Q: What does SevenNet-l3i5 (machine-learned potential) give for Ca3SiO (space group Pm-3m)?
A: The conventional cell volume is 105.4 Å³, the number of atoms in the cell is 5 and the volume per atom is 21.08 Å³.

Q: What does r²SCAN give for YInN₂ (yttrium indium nitride) (space group Cmcm, No. 63)?
A: The unit cell volume is 235.7 Å³ and the number of formula units Z is 4.

Task: estimate the MACE-MPA-0 (machine-learned potential) result for LiBa₂TiO₆ (lithium barium titanium oxide) (space group Fm3̄m, No. 225).
Answer: cell volume V (Z = 4) 552.6 Å³

Q: What does LDA give for Sc₃Ti₂N₃O₄ (space group I4̄m2, No. 119)?
A: The unit cell volume (24 atoms) is 260.3 Å³.

Task: estimate the r²SCAN result for Ca2PdPt3Ge4 (space group P-4m2).
Answer: conventional cell volume 187.8 Å³, number of formula units Z 1 and volume per atom 18.78 Å³

Q: What does r2SCAN+D3(BJ) give for Ti₆Si₂CF₆ (space group P3̄1m, No. 162)?
A: The volume of the conventional unit cell is 206.8 Å³ and the number of atoms in the cell is 15.

Q: What does r²SCAN give for the Ca-Rh-In compound Ca₄RhIn (space group P1̄, No. 2)?
A: The unit cell volume is 356.4 Å³, the number of formula units Z is 2 and the volume per atom is 29.70 Å³.

Task: estimate the r²SCAN result for the Pd-Be compound PdBe₅ (space group P6₃mc, No. 186).
Answer: unit-cell volume 106.6 Å³, number of atoms in the cell 12 and volume per atom 8.880 Å³

Task: estimate the LDA result for Hg₂ZnSeTe₂ (space group Cm, No. 8).
Answer: cell volume (12 atoms) 355.0 Å³ and volume per atom 29.58 Å³

Q: What does HISS give for B20 RuSi?
A: The unit cell volume (8 atoms) is 101.2 Å³.

Task: estimate the PET-OMat-S (machine-learned potential) result for LiCoO₂ (lithium cobalt oxide) (space group P6₃mc, No. 186).
Answer: volume of the conventional unit cell 65.66 Å³ and number of atoms in the cell 8

Q: What does HSE give for CsGeI₃ (space group R3m, No. 160)?
A: The unit cell volume (hexagonal axes) is 677.3 Å³, the number of atoms in the cell is 15 and the volume per atom is 45.15 Å³.